Simulation summary

1. Ag$_3$Cu$_2$ (C2/m, no. 12): PBEsol volume of the conventional unit cell 146.1 Å³, number of atoms in the cell 10
2. GeSiP$_2$ (P3m1, no. 156): r²SCAN+rVV10 volume of the conventional unit cell 93.07 Å³, number of formula units Z 1
3. Ga$_3$BP$_4$ (P$\bar{4}$3m, no. 215): PBEsol volume of the conventional unit cell (Z = 1) 141.3 Å³
4. Si$_{35}$C$_{37}$ (Pm, no. 6): HSE06 volume of the conventional unit cell (72 atoms) 734.4 Å³, volume per atom 10.20 Å³
5. Rb$_2$Y$_2$Se$_3$S (P3m1, no. 156): r²SCAN+rVV10 volume of the conventional unit cell (8 atoms) 234.3 Å³
6. RbLiTiF6 (P312): HSE06 volume of the conventional unit cell 145.8 Å³, number of atoms in the cell 9
7. TlTiCl$_3$ (C2/c, no. 15): r²SCAN+U+rVV10 volume of the conventional unit cell 509.0 Å³, number of formula units Z 4
8. LiBGeS$_4$ (C2, no. 5): r2SCAN volume of the conventional unit cell 889.6 Å³, number of atoms in the cell 42
9. YbRh$_2$P$_2$ (I4/mmm, no. 139): r2SCAN volume of the conventional unit cell (10 atoms) 152.7 Å³
10. UHfN$_2$ (R$\bar{3}$m, no. 166): r2SCAN volume of the conventional unit cell (hexagonal axes, 12 atoms) 157.0 Å³
11. AcSBr (P4/nmm): PBEsol volume of the conventional unit cell 184.3 Å³, number of atoms in the cell 6, volume per atom 30.72 Å³
12. Bi2Ti2O7 (Fd-3m): r²SCAN+rVV10 volume of the conventional unit cell (Z = 8) 1091 Å³, volume per atom 12.40 Å³
13. SrFe$_2$PAs (I4mm, no. 107): TM volume of the conventional unit cell 167.0 Å³, number of atoms in the cell 10, volume per atom 16.70 Å³
14. Tm3CrO6 (R-3): r2SCAN volume of the conventional unit cell (hexagonal axes, 60 atoms) 766.8 Å³
15. Ca$_2$LaGeN (P4/mmm, no. 123): r2SCAN volume of the conventional unit cell (5 atoms) 115.6 Å³
16. TlHSe (P$\bar{1}$, no. 2): rVV10 volume of the conventional unit cell (6 atoms) 157.8 Å³